DFT results

C22H3 (P-1) by r2SCAN+rVV10 → conventional cell volume (50 atoms) 409.0 Å³
Na2Al2Sb2O7 (P-3m1, no. 164) by r2SCAN+rVV10 → cell volume V (13 atoms) 201.4 Å³, volume per atom 15.49 Å³
Pd5Zn (P-62m) by r2SCAN+D3(BJ) → cell volume (Z = 1) 86.64 Å³
NbMo2 (I4/mmm) by PET-OMAD-S (machine-learned potential) → unit-cell volume 95.93 Å³, number of atoms in the cell 6